Computed values

a film of TiNi on H-terminated diamond(001) was studied in DFT-r2SCAN, where its energy per unit interface area equals 2.40 J/m².
Within DFT-r2SCAN, a film of Zr₂Rh on H-terminated diamond(111) is found to have an energy per unit interface area of 0.76 J/m².
a film of HfH₂ on AlGaN₂(0001̄) was studied in DFT-r2SCAN, where its energy per unit interface area equals 1.06 J/m².
Within DFT-r2SCAN, a film of VPd₃ on GaAs(001) is found to have an energy per unit interface area of 0.37 J/m².
a film of MgB₂ on Si(001) was studied in DFT-r2SCAN, where its energy per unit interface area equals 0.90 J/m².
TiSi on Ga2AsP(001) was studied in DFT-r2SCAN, where its energy per unit interface area equals 0.747 J/m².
Within DFT-r2SCAN, a film of HfC on AlN(0001) is found to have an energy per unit interface area of 1.21 J/m².
Within DFT-r2SCAN, a film of ZrBi on Ge(001) is found to have an energy per unit interface area of 0.77 J/m².